Simulation summary

With HSE06+D3(BJ), we obtain for Zr2S3Te (space group P3m1) (remark: without LO-TO splitting) a highest-frequency Γ mode without LO–TO splitting of 352 1/cm.
With DFT-PBEsol, we obtain for rhombohedral CoCu (space group No. 166) an atomic volume of 10.9 Å3/atom.
Calculations on tetragonal Ru2HfGa (space group No. 123) with DFT-r2SCAN yield an elastic stiffness C11 of 324 GPa, an elastic stiffness C12 of 172 GPa, an elastic stiffness C13 of 148 GPa, an elastic stiffness C33 of 354 GPa, an elastic stiffness C44 of 94.8 GPa and an elastic stiffness C66 of 111 GPa.
Calculations on orthorhombic SrCaHgP2 (space group No. 36) with DFT-HSE06 yield a calculated direct band gap of 1.171 eV.
Calculations on cubic Y4RuPt6Ge6 (space group No. 229) with DFT-r2SCAN yield a bulk modulus K of 149 GPa.
Calculations on orthorhombic LaAuS2 (space group No. 57) with DFT-r2SCAN yield a splitting of the top two valence bands of 0.18 eV.
With DFT-r2SCAN, we obtain for Mn substituting for Ti in HfTiIr4Zn2 (space group P4/mmm) (1 in 4) (remark: doubtful: the average over energy may be far from the value at the Fermi level itself, and can even change the other way) a N(E) within ~0.4 eV of EF of 0.170 states/eV per atom.
With DFT-r2SCAN, we obtain for monoclinic Au3In2Sn (space group No. 11) an electric field gradient Vzz at Sn of 4.07 ×10²¹ V/m² and a ηQ(Sn) of 0.34.
With DFT-r2SCAN, we obtain for monoclinic Nb2Rh2Pd (space group No. 12) a Nb 4d orbital occupancy per atom of 4.1, a mean energy of the filled niobium 4d states measured from the Fermi level of -2.61 eV, a Rh 4d orbital occupancy per atom of 8.2, a mean energy of the filled rhodium 4d states measured from the Fermi level of -2.90 eV, a Pd 4d orbital occupancy per atom of 9.2 and a mean energy of the filled palladium 4d states measured from the Fermi level of -3.67 eV.
With DFT-r2SCAN, we obtain for hexagonal Mo5N6 (space group No. 193) (no spin) a bulk modulus K of 323 GPa.
Calculations on NbV2C2 (space group R-3m) with DFT-r2SCAN yield a net magnetic moment μ of 0.00 μB per atom.
With DFT-r2SCAN, we obtain for K2ThMo3O12 (space group C2/c) a mean Bader charge on potassium atoms of 0.89 e, a mean Bader charge on thorium atoms of 2.86 e, a mean Bader charge on molybdenum atoms of 2.74 e and a mean Bader charge on oxygen atoms of -1.07 e.
With r²SCAN + spin-orbit coupling, we obtain for electron carriers in tetragonal ZnBeTe2 (space group No. 115) a thermoelectric power at 600 K and a carrier density of 1e+18 cm⁻³ of -453 uV/K, a thermoelectric power at 600 K and a carrier density of 1e+19 cm⁻³ of -263 uV/K, a thermoelectric power at 600 K and a carrier density of 1e+20 cm⁻³ of -129 uV/K and a thermoelectric power at 600 K and a carrier density of 1e+21 cm⁻³ of -90 uV/K.
With DFT-r2SCAN, we obtain for CoAg6Al (space group P4/mmm) (remark: not the ground state) a largest atomic spin magnetic moment of 2.014 μB.
With DFT-r2SCAN, we obtain for Sc2SnC (space group R-3m) (remark: metallic, and in good metals electrons carry most of the heat) a κe (Wiedemann–Franz, 300 K) of 24 W/(m K), a bulk-to-shear modulus ratio of 1.52, a vl of 6.10 km s⁻¹, a vt of 3.61 km s⁻¹, a vm of 4.00 km s⁻¹, a θD of 452 K and an amorphous limit of the lattice thermal conductivity of 1.1 W/(m K).
Calculations on tetragonal Fe4Pt5Au (space group No. 123) with DFT-r2SCAN yield an elastic stiffness C11 of 349 GPa, an elastic stiffness C12 of 111 GPa, an elastic stiffness C13 of 172 GPa, an elastic stiffness C33 of 284 GPa, an elastic stiffness C44 of 69.4 GPa and an elastic stiffness C66 of 39.3 GPa.